Computed values

trigonal Al2Cs2O7Sb2 in P-3m1 / HSE06 hybrid DFT / unit cell volume (Z = 1) 258.4 Å³
tetragonal LaNi2P2 in I4/mmm / HSEsol / unit-cell volume (10 atoms) 147.2 Å³
monoclinic Hg4SSe6TeZn4 in Pm / Stillinger-Weber (force field) / conventional cell volume 409.0 Å³ / number of formula units Z 1
orthorhombic Hg2MgTe3 in Cmc21 / HSE06 hybrid DFT / volume of the unit cell (Z = 4) 835.7 Å³ / volume per atom 34.82 Å³
monoclinic La2SnTe4 in C2/m / r2SCAN+rVV10 / cell volume V (14 atoms) 540.3 Å³
Mg5Pt3 in C2/m / r2SCAN meta-GGA / unit cell volume 561.6 Å³ / number of atoms in the cell 32 / volume per atom 17.55 Å³
monoclinic B5InN6 in Cm / PET-MAD-S 1.6 (machine-learned potential) / unit cell volume 188.6 Å³ / number of formula units Z 2
tetragonal Ge2TaV2 in P4/mbm / MACE-MPA-0 (machine-learned potential) / unit cell volume 148.0 Å³ / number of atoms in the cell 10
EuLiTeF in P4/nmm / r2SCAN meta-GGA / unit cell volume 173.3 Å³ / number of formula units Z 2
monoclinic HIOSr in C2/m / r2SCAN meta-GGA / volume of the unit cell (Z = 4) 383.8 Å³
monoclinic O4SiTi in P21 / DFT (PBEsol) / unit cell volume (Z = 2) 246.4 Å³ / volume per atom 20.54 Å³
monoclinic GeO4Sn in P21/c / DFT (PBEsol) / cell volume V 128.8 Å³ / number of formula units Z 2
GaAlB2N4 in R3m / r2SCAN-L / conventional cell volume (hexagonal axes) 202.2 Å³ / number of formula units Z 3 / volume per atom 8.427 Å³
tetragonal AlGaIn2Sb4 in P-42m / DFT (PBEsol) / conventional cell volume 253.4 Å³ / number of formula units Z 1
Hf4Ni3 in P6/mmm / r2SCAN meta-GGA / conventional cell volume (Z = 1) 113.6 Å³ / volume per atom 16.23 Å³
monoclinic Ag4ScSr2YZn4 in C2/m / HSE06 hybrid DFT / volume of the unit cell 565.0 Å³ / number of formula units Z 2